Simulation summary

Task: estimate the r²SCAN+rVV10 result for P63/mmc Mg(10-11) on P4/mmm FeNi(001), fit 4.
Answer: work of separation 2.84 J/m², shortest distance across 2.47 Å and contact potential -0.650 eV

Task: estimate the HSE06 result for BaSiO3 (R-3m) (+1.5% biaxial strain in the (0001) plane).
Answer: theoretical band gap 4.98 eV

Q: What does r2SCAN give for the (01-18) surface of NdPaC2 (R-3m)?
A: The surface energy is 1.42 J/m2.

Q: What does r²SCAN+rVV10 give for Cs3AgSe (P21/m)?
A: The mean electron mass is 0.75 m_e.

Q: What does r²SCAN+U give for CuCr3O8 (C2/m)?
A: The energy above hull is 45 meV/atom and the density is 4.03 g/cm³.

Task: estimate the r²SCAN + spin-orbit coupling result for electrons in Ag6CrSiO8 (I41/amd) (remark: The undoped crystal's own electrons and holes change the coefficient by 10 μV/K or more up to 10²⁰ per cm³ at 300 K, up to 10²⁰ at 600 K and up to 10²⁰ at 900 K, and the second set's often at heavier doping and lower temperature too. Those values hang on the gap, and on giving electrons and holes the same relaxation time. r2SCAN can close a real gap. HSE06 gives these bands a gap of 0.68 eV).
Answer: highest power factor over relaxation time (300 K) 2.4 ×10¹⁰ W/(m K² s), highest power factor over relaxation time (600 K) 7.5 ×10¹⁰ W/(m K² s) and highest power factor over relaxation time (900 K) 13 ×10¹⁰ W/(m K² s)

Task: estimate the r²SCAN+rVV10 result for CsK2PuCl6 (R3).
Answer: energy above hull 65 meV/atom, cohesive energy 3.79 eV/atom, density 3.13 g/cm³ and formation energy with spin-orbit coupling -2.359 eV/atom

Q: What does r2SCAN give for NaBa4Ru3O12 (P63mc) (at 600 K)?
A: The median free path (heat carriers) is 14 nm, the median speed (heat carriers) is 2.5 km/s and the median lifetime (heat carriers) is 3.7 ps.

Q: What does r²SCAN+rVV10 give for Nb2PtSe2S4 (C2/m) (for T = 300 K)?
A: The median speed (heat carriers along the best direction) is 2.5 km/s and the median lifetime (heat carriers along the best direction) is 14 ps.

Task: estimate the HSE06 result for ordered Rb0.5Na0.5CuH2 (F-43m).
Answer: mean electron mass 0.57 m_e

Task: estimate the r²SCAN+rVV10 result for NaAuSnTe2 (P2/c).
Answer: states at Fermi level with spin-orbit coupling 0.09 per eV per atom

Task: estimate the r²SCAN+rVV10 result for Tb3SiBr3 (I4132).
Answer: states at the Fermi level 0.31 per eV per atom

Task: estimate the r²SCAN+U result for nickel(II) pyrovanadate (Fdd2).
Answer: bulk modulus 83 GPa

Q: What does r²SCAN with HSE06 band edges give for a Ce-for-Zr substitution (CeZr) in Mg4ZrN4 (P-1)?
A: The transition level above valence band (+1/0) is 0.76 eV and the transition level below conduction band (+1/0) is 1.65 eV.

Q: What does r2SCAN give for TaTcSi (P-62m)?
A: The interband ε2 (0.5 eV) is 49, the interband ε2 (0.75 eV) is 42, the interband ε2 (1 eV) is 33, the interband ε2 (1.25 eV) is 19, the interband ε2 (1.5 eV) is 15 and the interband ε2 (2 eV) is 24.

Q: What does r2SCAN give for Y6Mg5Sn (Cmmm)?
A: The elastic constant (C44) is 49.9 GPa, the elastic constant (C55) is 51.0 GPa and the elastic constant (C66) is 12.5 GPa.

Q: What does r²SCAN+rVV10 with HSE06 band edges give for a F-for-Te substitution (FTe) in CuMgInTe3 (Cm) (2a site, fractional coordinates 0.84, 0, 0.6, growth limit where the defect forms most readily)?
A: The formation energy with Fermi level in mid gap is 1.98 eV.

Q: What does r2SCAN give for CeRhIn (P-62m)?
A: The field gradient Vzz (In) is 3.12 ×10²¹ V/m², the field gradient's asymmetry (In) is 0.03, the quadrupole coupling size (In) is 58.3 MHz and the highest NQR line (In) is 9.72 MHz.

Q: What does LDA give for AgZn2GaS4 (I-42m)?
A: The energy of formation is -0.74 eV/atom.

Task: estimate the r2SCAN result for a NiSi contact on Cd2SeTe(001).
Answer: interface energy 1.40 J/m²

Q: What does rVV10 give for La2GaSbTe6 (Cm) (remark: doubtful)?
A: The mean electron mass is 0.39 m_e.

Task: estimate the r²SCAN + spin-orbit coupling result for holes in Sr6Cu(CN2)2N3 (P21/c) (remark: The undoped crystal's own electrons and holes change the coefficient by 10 μV/K or more up to 10¹⁸ per cm³ at 900 K, and the second set's often at heavier doping and lower temperature too. Those values hang on the gap, and on giving electrons and holes the same relaxation time. r2SCAN usually makes a gap too narrow. HSE06 gives these bands a gap of 2.31 eV; The holes are so heavy that they may hop rather than move in bands, which the calculation assumes).
Answer: Seebeck coefficient at 900 K (doping 1e+18 per cm³) 717 μV/K, Seebeck coefficient at 900 K (doping 1e+19 per cm³) 611 μV/K, Seebeck coefficient at 900 K (doping 1e+20 per cm³) 413 μV/K and Seebeck coefficient at 900 K (doping 1e+21 per cm³) 210 μV/K

Q: What does r2SCAN give for TiCr2 (Fd-3m) (+2.25% shear strain between [001] and [110])?
A: The lowest optical phonon at the zone centre (negative if imaginary) is 234.8 cm⁻¹.

Task: estimate the r2SCAN result for the (110) surface of MnRhSb (F-43m) (8.5 Å film).
Answer: net moment 1.37 μB/atom

Task: estimate the HSE06 result for HgAu2F8 (P4/mcc).
Answer: electronic permittivity 2.70, refractive index 1.64, birefringence 0.087, reflectance below the gap 0.059 and electronic polarisability 15.1 Å³ per formula unit

Task: estimate the r2SCAN result for Y3Mg3IrPdCu (P-6).
Answer: mean Bader charge (Y) 1.57 e, mean Bader charge (Mg) 1.33 e, mean Bader charge (Ir) -3.25 e, mean Bader charge (Pd) -2.45 e and mean Bader charge (Cu) -2.99 e

Q: What does r2SCAN give for a neutral N vacancy (site 1 of 3) in Zr7C2N5 (C2/m) (42-atom cell)?
A: The mean outward shift of the defect site's first shell of neighbours is 0.053 Å and the largest shift of a host atom is 0.060 Å.

Task: estimate the HSE06 + spin-orbit coupling result for electrons in AgNb3O8 (Ibam).
Answer: highest power factor over relaxation time (300 K) 8.6 ×10¹⁰ W/(m K² s), highest power factor over relaxation time (600 K) 18 ×10¹⁰ W/(m K² s) and highest power factor over relaxation time (900 K) 25 ×10¹⁰ W/(m K² s)

Q: What does r²SCAN+rVV10 with HSE06 band edges give for a L12 Ni3Si(100)/cubic MgS(100) Schottky contact (remark: this method failed a lab check: a barrier's change between two metals on one substrate)?
A: The electron barrier is 0.819 eV and the hole barrier is 3.02 eV.

Q: What does r²SCAN+rVV10 give for a TlAgTe(112) slab (Pnma)?
A: The surface energy is 0.44 J/m2.

Q: What does r²SCAN + spin-orbit coupling give for bismuth telluride iodide (P3m1) (remark: The undoped crystal's own electrons and holes change the coefficient by 10 μV/K or more up to 10¹⁹ per cm³ at 600 K and up to 10¹⁹ at 900 K, and the second set's often at heavier doping and lower temperature too. Those values, of which some even have their sign reversed, hang on the gap, and on giving electrons and holes the same relaxation time. r2SCAN usually makes a gap too narrow. HSE06 gives these bands a gap of 0.44 eV)?
A: The undoped Seebeck coefficient (a, 300 K) is -155 μV/K, the undoped Seebeck coefficient (a, 600 K) is -112 μV/K, the undoped Seebeck coefficient (a, 900 K) is -95 μV/K, the undoped Seebeck coefficient (c, 300 K) is 183 μV/K, the undoped Seebeck coefficient (c, 600 K) is 185 μV/K and the undoped Seebeck coefficient (c, 900 K) is 217 μV/K.

Task: estimate the r²SCAN with HSE06 band edges result for Li on Cd's site in Na3Cd2AsO6 (C2/m) (remark: further charges may be stable).
Answer: unpaired electrons (charge 0) 1 and unpaired electrons (charge -1) 0.00